First-principles data

## RaAs₂O₆ (space group C2)
r2SCAN+rVV10 results
unit cell volume (54 atoms): 821.3 Å³
volume per atom: 15.21 Å³

## Ag₈Ge (space group I4/mmm)
HSE06 results
volume of the unit cell: 317.8 Å³
number of formula units Z: 2

## Cs₅SnBiP₂ (space group P2₁/c)
r2SCAN+rVV10 results
unit cell volume: 1466 Å³
number of formula units Z: 4

## SiGe (space group I-4m2)
PBEsol results
unit cell volume (4 atoms): 66.47 Å³

## La₂Y₂PSbBi₂ (space group P2/m)
PBEsol results
volume of the unit cell: 241.1 Å³
number of formula units Z: 1
volume per atom: 30.13 Å³

## Mo2WRh5 (space group Amm2)
r2SCAN-L results
unit cell volume: 232.8 Å³
number of atoms in the cell: 16

## CuSbBO₅ (space group C2/c)
r2SCAN results
volume of the conventional unit cell (32 atoms): 333.4 Å³

## SrHfNiAs₂ (space group I4̄m2)
r2SCAN results
unit cell volume: 216.7 Å³
number of atoms in the cell: 10

## Ba₂ZrTiO₆ (space group Fm3̄m)
PBE results
conventional cell volume (40 atoms): 563.7 Å³

## Mg₂ZrTiO₆ (space group P2₁/c)
HSE06 results
cell volume: 211.2 Å³
number of formula units Z: 2

## MoReAlGe₃ (space group P4/nmm)
PBE results
unit cell volume: 179.9 Å³
number of formula units Z: 2

## CsNb₆Se₈ (space group P3̄)
r2SCAN+rVV10 results
unit cell volume (Z = 1): 315.9 Å³

## hcp Co
MACE-MPA-0 (machine-learned potential) results
conventional cell volume (2 atoms): 21.73 Å³

## In2Ga3As5 (space group R3m)
PBE results
unit cell volume (hexagonal axes): 783.0 Å³
number of atoms in the cell: 30

## Co₆Pd₂Sn₃Sb (space group Pmm2)
MACE-MPA-0 (machine-learned potential) results
unit-cell volume: 196.3 Å³
number of atoms in the cell: 12

## Cu₃AsSe₂S₂ (space group Fmm2)
r2SCAN results
volume of the unit cell: 631.0 Å³
number of formula units Z: 4

## LaRu₁₂B₆ (space group R3̄m)
r2SCAN results
unit cell volume (hexagonal axes, 57 atoms): 711.7 Å³

## CuGaSeTe (space group Cc)
PBEsol results
unit-cell volume (Z = 4): 384.9 Å³

## delta-MoN (space group P6₃mc)
PET-OMat-S (machine-learned potential) results
volume of the unit cell: 161.8 Å³
number of atoms in the cell: 16

## PdC (space group P3)
r2SCAN+rVV10 results
unit cell volume (80 atoms): 964.8 Å³
volume per atom: 12.06 Å³

## MgMo2O7 (space group P-1)
r2SCAN results
volume of the conventional unit cell (Z = 1): 127.8 Å³
volume per atom: 12.78 Å³

## Rh₄ZnAl₃ (space group Im3̄m)
r2SCAN results
conventional cell volume: 211.0 Å³
number of formula units Z: 2
volume per atom: 13.19 Å³

## Mg3PtAu2 (space group P4/mmm)
r2SCAN results
volume of the unit cell (Z = 1): 100.9 Å³

## CaO2 (space group I41/acd)
r2SCAN results
unit cell volume: 606.2 Å³
number of atoms in the cell: 48
volume per atom: 12.63 Å³